Q: What does RPA@r²SCAN give for ordered Ga$_{0.5}$Al$_{0.5}$P in #115?
A: The energy relative to the R3m phase is 2.59 meV atom⁻¹.